First-principles data

Co8HfMg3 (space group P3m1) | r2SCAN meta-GGA | shortest Co–Co distance 2.37 angstrom | closest Mg–Co contact distance 2.77 angstrom | closest Hf–Co contact distance 2.81 angstrom
WC-type ruthenium monoboride | PBEsol+SOC | electronic density of states near the Fermi level (within about 0.2 eV) 0.282 states/eV per atom | ⟨vF⟩ 6.504 10⁵ m/s